{"compound": "RuSrO3", "space_group": "R-3c", "method": "DFT (r2SCAN)", "density [g/cm³]": 6.48, "expt.": "RuSrO3 (orthorhombic, Pnma): density = 6.484 g/cm³"}
{"compound": "TaTe5", "space_group": "Cmcm", "method": "vdW-DF-cx", "density [g/cm³]": 7.61, "energy above competing phases [meV/atom]": 52, "states at Fermi level [per eV per atom]": 0.49}
{"compound": "Zn2PtTa5", "space_group": "P-4m2", "method": "DFT (r2SCAN)", "density [g/cm³]": 15.44, "energy above competing phases [meV/atom]": 161, "cohesive energy [eV/atom]": 6.20, "states at Fermi level [per eV per atom]": 0.62}
{"compound": "4H(b)-TaSe2", "method": "r²SCAN+rVV10", "density [g/cm³]": 8.51, "energy above competing phases [meV/atom]": 9, "cohesive energy [eV/atom]": 5.51, "states at Fermi level [per eV per atom]": 0.44, "expt.": "TaSe2 (2H, P63/mmc): density = 8.66 g/cm³"}
{"compound": "V3Te2Se", "space_group": "C2/m", "method": "r²SCAN+rVV10", "density [g/cm³]": 6.39, "energy above competing phases [meV/atom]": 25, "cohesive energy [eV/atom]": 4.50}
{"compound": "Sr3Y2Si3", "space_group": "Pnma", "method": "DFT (r2SCAN)", "density [g/cm³]": 3.69, "energy above competing phases [meV/atom]": 169, "cohesive energy [eV/atom]": 3.91, "states at Fermi level [per eV per atom]": 0.04}
{"compound": "Mg6S5Te", "space_group": "Cm", "method": "DFT (r2SCAN)", "density [g/cm³]": 2.469, "mean distance to the nearest neighbour [Å]": 2.473, "lattice constant a [Å]": 21.27, "lattice constant b [Å]": 4.099, "lattice constant c [Å]": 7.090, "β of the conventional cell [°]": 109.3}
{"compound": "Ga14Ge11S75 glass", "method": "r²SCAN+rVV10", "remark": "a learned potential made the glass", "density [g/cm³]": 2.674, "Young's modulus [GPa]": 17.627, "mean coordination": 2.583, "mean bond length [Å]": 2.215, "formation energy [eV/atom]": -0.270}
{"compound": "Zn4Si10O23F2", "space_group": "P1", "method": "DFT (r2SCAN)", "density [g/cm³]": 2.87, "energy above competing phases [meV/atom]": 28, "cohesive energy [eV/atom]": 5.82}
{"compound": "AgIn5S8", "space_group": "P-42m", "method": "DFT (r2SCAN)", "density [g/cm³]": 4.298, "mean distance to the nearest neighbour [Å]": 2.461, "lattice constant a [Å]": 5.605, "lattice constant c [Å]": 11.54, "mean distance from the S site to its 3 nearest neighbours [Å]": 2.499, "expt.": "AgIn5S8 (spinel, Fd-3m): density = 4.85 g/cm³ (experimental, not X-ray)"}
{"compound": "Ti4N2PAs", "space_group": "P-6m2", "method": "DFT-PBEsol", "density [g/cm³]": 5.551, "mean distance to the nearest neighbour [Å]": 2.216, "lattice constant a [Å]": 3.134, "lattice constant c [Å]": 11.44, "mean distance from the Ti site to its 3 nearest neighbours [Å]": 2.115}
{"compound": "MoSn2O4", "space_group": "P42/m", "method": "r²SCAN+rVV10", "density [g/cm³]": 6.20, "energy above competing phases [meV/atom]": 44, "cohesive energy [eV/atom]": 5.19}
{"compound": "amorphous W50B40N10", "method": "DFT (r2SCAN)", "remark": "a learned potential made the glass", "density [g/cm³]": 14.2}
{"compound": "BaSrRhSi", "space_group": "R3m", "method": "DFT (r2SCAN)", "density [g/cm³]": 4.388, "mean distance to the nearest neighbour [Å]": 2.846, "lattice constant a [Å]": 4.226, "lattice constant c [Å]": 26.12, "mean distance from the Si site to its 3 nearest neighbours [Å]": 2.441}
{"compound": "Cu68N32 glass", "method": "DFT (r2SCAN)", "remark": "a learned potential made the glass", "density [g/cm³]": 5.95}
{"compound": "Zn4PtLa2Ge3", "space_group": "P-4m2", "method": "DFT (r2SCAN)", "density [g/cm³]": 8.15}
{"compound": "Sc3Cu4Ge4", "space_group": "Immm", "method": "DFT-PBEsol", "density [g/cm³]": 6.66, "energy above competing phases [meV/atom]": -41, "states at Fermi level [per eV per atom]": 0.21}
{"compound": "AsTe2", "space_group": "C2/m", "method": "r²SCAN+rVV10", "density [g/cm³]": 6.21}
{"compound": "Co5AlSi2", "space_group": "R-3m", "method": "DFT (r2SCAN)", "density [g/cm³]": 7.31, "energy above competing phases [meV/atom]": 9, "cohesive energy [eV/atom]": 4.94, "states at Fermi level [per eV per atom]": 0.63}
{"compound": "SrInO4N", "space_group": "Pmmn", "method": "DFT (r2SCAN)", "density [g/cm³]": 5.11, "energy above competing phases [meV/atom]": 197, "cohesive energy [eV/atom]": 4.45}
{"compound": "Mo6ZnN6", "space_group": "Fm-3m", "method": "DFT (r2SCAN)", "density [g/cm³]": 8.34, "energy above competing phases [meV/atom]": 188, "cohesive energy [eV/atom]": 5.25, "states at Fermi level [per eV per atom]": 0.38}
{"compound": "glassy Co57Fe21Ni7P15", "method": "DFT (r2SCAN)", "remark": "a learned potential made the glass", "density [g/cm³]": 8.027, "mean coordination": 12.3, "mean bond length [Å]": 2.513, "formation energy [eV/atom]": -0.080}
{"compound": "BaGeO(TeO3)2", "space_group": "C2", "method": "r²SCAN+rVV10", "density [g/cm³]": 6.09, "cohesive energy [eV/atom]": 4.60}
{"compound": "amorphous Si58Al17Ge13Y12 oxide", "method": "r²SCAN+rVV10", "remark": "a learned potential made the glass", "density [g/cm³]": 2.945, "Young's modulus [GPa]": 71.035, "mean coordination of the cations": 4.327, "mean bond length [Å]": 1.796, "formation energy [eV/atom]": -2.919}
{"compound": "β′-RuTa", "method": "DFT (r2SCAN)", "density [g/cm³]": 14.89, "energy above competing phases [meV/atom]": 76, "cohesive energy [eV/atom]": 7.48, "states at Fermi level [per eV per atom]": 0.92, "expt.": "density = 14.83 g/cm³ (L1_0)"}
{"compound": "Fe2Ba4S4I5", "space_group": "I4/m", "method": "DFT (r2SCAN)", "density [g/cm³]": 4.72, "energy above competing phases [meV/atom]": -39, "cohesive energy [eV/atom]": 4.15}
{"compound": "BiBa2SbO5", "space_group": "P21", "method": "DFT (r2SCAN)", "density [g/cm³]": 6.904, "mean distance to the nearest neighbour [Å]": 2.153, "lattice constant a [Å]": 5.990, "lattice constant b [Å]": 7.584, "lattice constant c [Å]": 7.330, "β of the conventional cell [°]": 98.05}
{"compound": "Ti2MnSb3", "space_group": "P63/mmc", "method": "DFT (r2SCAN)", "density [g/cm³]": 6.51, "energy above competing phases [meV/atom]": 2, "cohesive energy [eV/atom]": 3.84, "states at Fermi level [per eV per atom]": 0.38}
{"compound": "IrLaGe", "space_group": "P4/nmm", "method": "r²SCAN+rVV10", "density [g/cm³]": 10.27, "energy above competing phases [meV/atom]": 53, "cohesive energy [eV/atom]": 6.16}
{"compound": "Co2AlGe2", "space_group": "P3m1", "method": "DFT (LDA)", "density [g/cm³]": 7.58, "energy above competing phases [meV/atom]": -5, "states at Fermi level [per eV per atom]": 0.33}
{"compound": "AlCuNi", "space_group": "Imm2", "method": "DFT (r2SCAN)", "density [g/cm³]": 7.024, "mean distance to the nearest neighbour [Å]": 2.484, "lattice constant a [Å]": 2.700, "lattice constant b [Å]": 3.275, "lattice constant c [Å]": 7.978, "mean distance from the Ni site to its 12 nearest neighbours [Å]": 2.559}
{"compound": "(Ta2O5)0.77(SiO2)0.23 glass", "method": "r²SCAN+rVV10", "remark": "a learned potential made the glass", "density [g/cm³]": 6.839, "Young's modulus [GPa]": 91.308, "mean coordination of the cations": 5.391, "mean bond length [Å]": 1.922, "formation energy [eV/atom]": -3.005}